Q: What does r²SCAN give for Hf2CoP2 in P6_3/mmc, hexagonal?
A: The formation energy relative to the convex hull is 61 meV per atom, the cohesive energy is 6.02 eV per atom, the DOS at E_F is 0.26 per eV per atom, the Sommerfeld parameter γ from the bare DOS at E_F is 3.05 mJ/(mol K²), the density ρ is 10.28 g/cm^3 and the SOC-corrected formation energy is -1.169 eV per atom.

Q: What does r²SCAN give for AgZn2Ga3 in Fddd?
A: The formation energy relative to the convex hull is 99 meV per atom, the cohesive energy is 2.31 eV per atom, the DOS at E_F is 0.27 per eV per atom, the Sommerfeld parameter γ from the bare DOS at E_F is 3.78 mJ/(mol K²) and the density ρ is 7.38 g/cm^3.

Q: What does r²SCAN give for Ti3VAl2C2 in P3m1?
A: The cohesive energy is 5.88 eV per atom, the DOS at E_F is 0.43 per eV per atom, the Sommerfeld parameter γ from the bare DOS at E_F is 8.16 mJ/(mol K²) and the density ρ is 4.26 g/cm^3.

Q: What does r2SCAN+rVV10 give for amorphous Si76H24 at 2.129 g/cm³ (remark: a learned potential made the glass)?
A: The S_vib(300 K) is 2.08 k_B per atom and the E_ZPE is 94.2 meV per atom.

Q: What does PBEsol+DMFT give for Sr2RhGa in R3m, rhombohedral?
A: The coefficient of the T-linear term in the electronic heat capacity is 7.272 mJ/(mol K²).

Q: What does r2SCAN+rVV10 give for B0.63Ca0.37OxNy glass (N/(N+O) = 0.24) (remark: a learned potential made the glass)?
A: The S_vib(300 K) is 1.82 k_B per atom and the E_ZPE is 108 meV per atom.

Task: estimate the r²SCAN result for Sr3YIrO6 in R-3c, rhombohedral.
Answer: phonon entropy S_ph(50 K) 16 J/(mol K), phonon entropy S_ph(100 K) 67 J/(mol K), phonon entropy S_ph(200 K) 173 J/(mol K), phonon entropy S_ph(298 K) 256 J/(mol K), phonon entropy S_ph(600 K) 430 J/(mol K) and phonon entropy S_ph(1000 K) 565 J/(mol K)

Q: What does r²SCAN give for CaNi3B2 in P6_422, hexagonal?
A: The formation energy relative to the convex hull is 21 meV per atom, the cohesive energy is 5.10 eV per atom, the DOS at E_F is 0.30 per eV per atom, the Sommerfeld parameter γ from the bare DOS at E_F is 4.26 mJ/(mol K²) and the density ρ is 6.13 g/cm^3.

Task: estimate the r2SCAN+rVV10 result for Fr3Cu2Br7 in I4/mmm.
Answer: formation energy relative to the convex hull 32 meV per atom, DOS at E_F 0.24 per eV per atom, Sommerfeld parameter γ from the bare DOS at E_F 6.8 mJ/(mol K²), density ρ 5.85 g/cm^3 and SOC-corrected formation energy -1.207 eV per atom

Q: What does r²SCAN give for La5Pb3P in P6_3/mcm, hexagonal?
A: The formation energy relative to the convex hull is 0.0 meV per atom, the cohesive energy is 4.57 eV per atom, the DOS at E_F is 0.16 per eV per atom, the Sommerfeld parameter γ from the bare DOS at E_F is 3.33 mJ/(mol K²), the density ρ is 7.55 g/cm^3 and the SOC-corrected formation energy is -1.092 eV per atom.

Task: estimate the r²SCAN result for Ga3BP4 in Cm.
Answer: mean linear expansion coefficient α at 300 K 4.748 ppm/°C, Gruneisen gamma at 300 K 0.737, C_P(T = 300 K) 164.96 J/(mol K) and entropy at 298.15 K 176.80 J/(mol K)

Task: estimate the a learned potential, harmonic, at constant volume, without any electrons' part, on a structure that the potential relaxed and DFT didn't result for Y4Al2O in I4/mmm, tetragonal.
Answer: constant-volume heat capacity C_V at 298 K (MLIP, harmonic approximation) 160.3 J/(mol K)